First-principles data

lead dioxide(001) surface (Pnnm), 8.5 Å film | DFT-PBEsol (remark: doubtful: the gap is so narrow that the bands may be crossed or inverted) | calculated smallest direct gap: 0.092 eV
Sc4HfAs5 (Immm) | DFT (r2SCAN) | nearest neighbours (Hf–As): 2.71 Å | nearest neighbours (Sc–As): 2.71 Å
NaMnGe2Cl8 (P-1) | r2SCAN+U+rVV10 | mean electron mass: 20.00 m_e
Li2Fe3VO8 (R-3m) | r2SCAN+U shifted to the HSE06 gap | refractive index at long wavelengths: 2.37 | electronic permittivity: 5.64 | refractive index at 589 nm: 2.77 | birefringence at long wavelengths: 0.251 | birefringence at 589 nm: 0.561 | onset of direct absorption at 1 per μm: 2.33 eV
alpha-LiMgP | DFT (r2SCAN) | relative energy of the ZrBeSi-type form: 191 meV per atom
MoRhPt6 (C2/m) | DFT (r2SCAN) | absorption of a small sphere in water (400 to 700 nm): 8.2 μm²/μm³ | absorption of a small sphere in water (700 to 1350 nm): 1.8 μm²/μm³
Fm-3m Na2S(111) on Imm2 SrSi6N8(010) | r2SCAN+rVV10 with HSE06 band edges | valence offset (film less substrate): -0.827 eV | conduction offset (film less substrate): -1.68 eV
Ba2Cu2Te2S (C2/m) | r2SCAN+rVV10 | energy above hull: 31 meV/atom | cohesive energy: 4.28 eV/atom | density: 6.01 g/cm³ | formation energy with spin-orbit coupling: -1.303 eV/atom
Cu7Ag (P4/mmm) | DFT (r2SCAN) | shear modulus: 50.1 GPa | Young's modulus: 136 GPa | Poisson ratio: 0.35 | density: 9.40 g/cm³ | hydrostatic bulk modulus: 153 GPa | universal anisotropy index: 1.8
LaPd2Bi (Pmmn) | DFT (r2SCAN) | volume: 23.0 Å³/atom
Zn4TeSe3 (P-43m) | hybrid DFT (HSE06) | calculated band gap: 2.13 eV
BiCdS2Br (C2/m) | DFT (r2SCAN) | electronic permittivity: 7.38 | ionic permittivity: 24.1 | refractive index: 2.72 | birefringence: 0.426 | reflectance below the gap: 0.213 | electronic polarisability: 20.6 Å³ per formula unit